Computed values

Task: estimate the r2SCAN+rVV10 result for Ag2GaInTe4 (I-42m) (evaluated at temperature T = 300 K).
Answer: median mean free path of heat-carrying phonons 19 nm, median vg (heat carriers) 1.4 km/s and median relaxation time of heat-carrying phonons 15 ps

Q: What does DFT (r2SCAN) give for NiPtRhZn (I-4m2)?
A: The reflectivity at 450 nm is 58 %, the reflectivity at 550 nm is 66 %, the reflectivity at 633 nm is 64 % and the reflectivity at 650 nm is 64 %.